DFT results

Co2GaAl (Fm-3m); PET-OMAD-S (machine-learned potential); frequency of the lowest Γ-point optical mode (negative values denote imaginary frequencies): 225.4 cm⁻¹; coefficient of linear expansion at 300 K averaged over the three principal axes: 10.80 ppm/°C; average Grüneisen parameter at 300 K: 1.801; CP(T = 300 K): 90.92 J/(mol K); S(298.15 K): 99.76 J/(mol K)
rocksaline MoMgN2, at p = 12 GPa; r²SCAN; frequency of the lowest Γ-point optical mode (negative values denote imaginary frequencies): 135.8 cm⁻¹; coefficient of linear expansion at 300 K averaged over the three principal axes: 4.271 ppm/°C; CTE perpendicular to c at 300 K: 4.121 ppm/°C; c-axis coefficient of thermal expansion (CTE) at 300 K: 4.571 ppm/°C; average Grüneisen parameter at 300 K: 1.405; CP(T = 300 K): 64.76 J/(mol K)